We ran DFT-PBEsol on orthorhombic ZnSnN2 in Pna21 and found that its conventional cell volume (Z = 4) is 213.3 Å³ and its volume per atom is 13.33 Å³.

When cubic In4SbP3 in P-43m, No. 215 is calculated with DFT-PBEsol, the conventional cell volume is 220.4 Å³ and the number of formula units Z is 1.

We ran DFT (r2SCAN) on tetragonal La2AuSb in P4/mmm, No. 123 and found that its conventional cell volume (4 atoms) is 115.7 Å³.

We ran MACE-MPA-0 (machine-learned potential) on MoW3 in Fm-3m and found that its conventional cell volume is 255.1 Å³ and its number of formula units Z is 4.

We ran PET-OMat-S (machine-learned potential) on Fe2Al3Ga in C2 and found that its conventional cell volume is 155.5 Å³ and its number of formula units Z is 2.

We ran DFT-PBEsol on BaAlGaTe4 in P-42m and found that its conventional cell volume (Z = 2) is 473.6 Å³.

When trigonal Mn2WO6 in P312, No. 149 is calculated with r2SCAN+U, the conventional cell volume is 99.18 Å³, the number of formula units Z is 1 and the volume per atom is 11.02 Å³.

We ran DFT-PBEsol on orthorhombic AgAu2Sn in Cmc21, No. 36 and found that its conventional cell volume (Z = 4) is 305.7 Å³.

We ran DFT (r2SCAN) on monoclinic In2Hf2O7 in C2/m, No. 12 and found that its conventional cell volume (22 atoms) is 330.2 Å³ and its volume per atom is 15.01 Å³.

We ran DFT (r2SCAN) on monoclinic ZnBe4S5 in P21, No. 4 and found that its conventional cell volume is 308.4 Å³, its number of atoms in the cell is 20 and its volume per atom is 15.42 Å³.

We ran vdW-DF3-opt2 on Pd2AgSn in Fm-3m and found that its conventional cell volume (Z = 4) is 266.3 Å³ and its volume per atom is 16.65 Å³.

When BaNd2ZnO5 in I4/mcm is calculated with B3LYP, the conventional cell volume is 548.3 Å³ and the number of atoms in the cell is 36.

We ran DFT-PBE on rhombohedral Cs3Au3As2 in R-3m, No. 166 and found that its conventional cell volume (hexagonal axes, Z = 3) is 851.8 Å³.

When hafnium zirconate in I41md, No. 109 is calculated with DFT-PBE, the conventional cell volume (24 atoms) is 305.9 Å³.

When orthorhombic Lu2Pd5B4 in Fmmm, No. 69 is calculated with PET-OMat-S (machine-learned potential), the conventional cell volume is 600.1 Å³ and the number of atoms in the cell is 44.

We ran DFT-PBE on Mg3PAs in Cmme and found that its conventional cell volume is 457.3 Å³ and its number of formula units Z is 4.